| Compound | Symmetry | Method | Cell volume [Å³] | Number of atoms in the cell | Volume per atom [Å³] |
|---|---|---|---|---|---|
| silicon | #55 | GFN1-xTB (tight binding) | 365.6 | 16 | 22.85 |